Simulation summary

The Nb<sub>Te</sub> defect in TeSeO<sub>4</sub> (space group Cc) was studied in DFT-HSE06 (remark: further charges may be stable), where its (3-/+) thermodynamic transition level above the valence band edge equals 2.74 eV and its (3-/+) thermodynamic transition level below the conduction band edge equals 1.45 eV. The In<sub>Bi</sub> defect in Bi<sub>3</sub>InMo<sub>2</sub>O<sub>12</sub> (space group C2/c) (site 4e at 0 0.16 0.25) was studied in DFT-HSE06, where its (3+/4+) thermodynamic transition level above the valence band edge equals 0.39 eV, its (3+/4+) thermodynamic transition level below the conduction band edge equals 3.57 eV, its (-/0) thermodynamic transition level above the valence band edge equals 3.09 eV, its (-/0) thermodynamic transition level below the conduction band edge equals 0.87 eV, its (2-/-) thermodynamic transition level above the valence band edge equals 3.36 eV and its (2-/-) thermodynamic transition level below the conduction band edge equals 0.59 eV. The Al<sub>Mg</sub> defect in MgHg<sub>2</sub>CdTe<sub>4</sub> (space group I-42m) was studied in DFT-HSE06, where its (0/+) thermodynamic transition level above the valence band edge equals 1.11 eV and its (0/+) thermodynamic transition level below the conduction band edge equals 0.00 eV. Within DFT-HSE06, the K<sub>Ba</sub> defect in BaY<sub>4</sub>Si<sub>5</sub>O<sub>17</sub> (space group P2<sub>1</sub>/m) (remark: further charges may be stable) is found to have a (-/0) thermodynamic transition level above the valence band edge of 0.76 eV and a (-/0) thermodynamic transition level below the conduction band edge of 5.88 eV.